r²SCAN with HSE06 band edges gives interstitial H in LaNbO4 (space group I41/a) (in the growth that favours it most) (remark: further charges may be stable) a defect formation energy ΔH_D,q (q = +1, E_F = E_V) of -1.90 eV, a defect formation energy ΔH_D,q (q = 0, E_F = E_V) of 2.48 eV and a defect formation energy ΔH_D,q (q = -1, E_F = E_V) of 6.01 eV.

r²SCAN with HSE06 band edges predicts that substitutional Se on the As site in LaYZn2As2O2 (space group #99) (1a site (0, 0, 0.46), most favorable growth conditions for the defect) has a defect formation energy ΔH_D,q (q = +1, E_F = E_V) of 0.13 eV, a defect formation energy ΔH_D,q (q = 0, E_F = E_V) of 1.70 eV and a defect formation energy ΔH_D,q (q = -1, E_F = E_V) of 3.33 eV.

r²SCAN with HSE06 band edges gives O vacancy in Sr2CaWO6 (space group I4/m) (site 4e at 0 0 0.27, in the growth that favours it most) (remark: further charges may be stable; The perfect crystal gains by a distortion that a defect or a carrier set off in another calculation, so it is probably unstable at 0 K, and these numbers are for the undistorted form) a defect formation energy ΔH_D,q (q = +2, E_F = E_V) of -5.97 eV, a defect formation energy ΔH_D,q (q = +1, E_F = E_V) of -2.47 eV and a defect formation energy ΔH_D,q (q = 0, E_F = E_V) of 2.06 eV.

r²SCAN with HSE06 band edges predicts that antisite Sr on the Y sublattice in CaFe2O4-type strontium yttrate (4c position, (x, y, z) = (0.08, 0.25, 0.39), growth chemical potentials minimizing the defect's E_form) (remark: further charges may be stable) has a defect formation energy ΔH_D,q (q = +1, E_F = E_V) of 1.41 eV, a defect formation energy ΔH_D,q (q = 0, E_F = E_V) of 1.35 eV and a defect formation energy ΔH_D,q (q = -1, E_F = E_V) of 2.39 eV.

r²SCAN+rVV10 with HSE06 band edges predicts that antisite Ge on the Te sublattice in MgGeTe2 (space group #166) (under the most favorable growth conditions for the defect) (remark: further charges may be stable) has a defect formation energy ΔH_D,q (q = -2, E_F = E_V) of 2.11 eV.

r²SCAN with HSE06 band edges gives a N-site vacancy in BaSi7N10 (space group #7) (2a site (0.22, 0.16, 0.34), most favorable growth conditions for the defect) (remark: further charges may be stable) a defect formation energy ΔH_D,q (q = +3, E_F = E_V) of -1.53 eV, a defect formation energy ΔH_D,q (q = +2, E_F = E_V) of -1.02 eV, a defect formation energy ΔH_D,q (q = +1, E_F = E_V) of -0.51 eV, a defect formation energy ΔH_D,q (q = 0, E_F = E_V) of 2.67 eV, a defect formation energy ΔH_D,q (q = -1, E_F = E_V) of 6.51 eV and a defect formation energy ΔH_D,q (q = -2, E_F = E_V) of 11.36 eV.

r²SCAN+rVV10 with HSE06 band edges predicts that an O-site vacancy in CdMoTeO6 (cadmium telluromolybdate) (space group #113) (Wyckoff site 4e at 0.18, 0.68, 0.43, growth conditions giving the lowest defect formation energy) has a defect formation energy ΔH_D,q (q = +2, E_F = E_V) of -3.59 eV and a defect formation energy ΔH_D,q (q = +1, E_F = E_V) of -1.03 eV.

r²SCAN with HSE06 band edges gives substitutional O on the Se site in OsSbSe (space group #14) (under the most favorable growth conditions for the defect) (remark: further charges may be stable) a defect formation energy ΔH_D,q (q = +4, E_F = E_V) of 3.60 eV, a defect formation energy ΔH_D,q (q = +3, E_F = E_V) of 3.13 eV, a defect formation energy ΔH_D,q (q = 0, E_F = E_V) of 2.70 eV, a defect formation energy ΔH_D,q (q = -1, E_F = E_V) of 4.28 eV and a defect formation energy ΔH_D,q (q = -2, E_F = E_V) of 5.46 eV.

r²SCAN with HSE06 band edges gives substitutional Cl on the S site in Ir2S3 (diiridium trisulfide) (space group #60) (8d site (0.15, 0.11, 0.39), growth conditions most favorable to the defect) (remark: further charges may be stable) a defect formation energy ΔH_D,q (q = +1, E_F = E_V) of 0.91 eV and a defect formation energy ΔH_D,q (q = 0, E_F = E_V) of 2.53 eV.

r²SCAN with HSE06 band edges gives substitutional Ni on the Hg site in HgBeSe2 (space group #33) (under the most favorable growth conditions for the defect) (remark: further charges may be stable) a defect formation energy ΔH_D,q (q = +2, E_F = E_V) of 1.19 eV, a defect formation energy ΔH_D,q (q = +1, E_F = E_V) of 0.53 eV, a defect formation energy ΔH_D,q (q = 0, E_F = E_V) of 0.61 eV, a defect formation energy ΔH_D,q (q = -1, E_F = E_V) of 2.12 eV and a defect formation energy ΔH_D,q (q = -2, E_F = E_V) of 4.57 eV.

r²SCAN with HSE06 band edges gives an O-site vacancy in Bi4Ge3O12 (bismuth orthogermanate) (space group #220) (under the most favorable growth conditions for the defect) (remark: further charges may be stable) a defect formation energy ΔH_D,q (q = +2, E_F = E_V) of -2.75 eV, a defect formation energy ΔH_D,q (q = +1, E_F = E_V) of -0.47 eV and a defect formation energy ΔH_D,q (q = 0, E_F = E_V) of 1.11 eV.

r²SCAN with HSE06 band edges gives Zn on Sn's site in chalcopyrite ZnSnN2 (space group I-42d) (in equilibrium with the phases into which the crystal would decompose) a defect formation energy ΔH_D,q (q = -2, E_F = E_V) of 4.59 eV.